DFT results

formula; symmetry; functional; electronic energy gap (DFT, rutile-type structure) [eV]
strontium bromide (SrBr2); No. 61; the relaxation of a second structure type (r2SCAN); 5.11